LuSF (Cmcm)
functional: DFT-PBE
cell volume V (Z = 4): 238.0 Å³

Mg2La4IrRh5Ga8 (Fmm2)
functional: DFT-PBEsol
cell volume V (80 atoms): 1528 Å³

CoMn₃N₄ (I4/mmm)
functional: DFT-r2SCAN
cell volume V (Z = 2): 140.6 Å³

LaSiO (P4/nmm)
functional: DFT-r2SCAN
cell volume V (6 atoms): 124.3 Å³

AuNCO (Cmcm)
functional: r2SCAN+D4
cell volume V: 246.4 Å³
number of atoms in the cell: 16

CuZnSn₂O₆ (R3)
functional: DFT-PBE
cell volume V (hexagonal axes): 354.5 Å³
number of formula units Z: 3

MnCr₂WO₈ (Immm)
functional: r2SCAN+U
cell volume V (24 atoms): 242.9 Å³
volume per atom: 10.12 Å³

Pb₅CdSn₂Te₈ (Cm)
functional: N12
cell volume V (Z = 2): 1058 Å³

Ge₂WO₅ (Cc)
functional: DFT-r2SCAN
cell volume V (32 atoms): 455.0 Å³
volume per atom: 14.22 Å³

CaLaIr₄AsP₃ (Imm2)
functional: DFT-PBEsol
cell volume V (40 atoms): 704.9 Å³

RuPd2Ni3Si3 (Amm2)
functional: PET-OMat-S (machine-learned potential)
cell volume V: 226.1 Å³
number of formula units Z: 2

ZnBe₄Se₅ (I4̄)
functional: r2SCAN+rVV10
cell volume V: 360.4 Å³
number of formula units Z: 2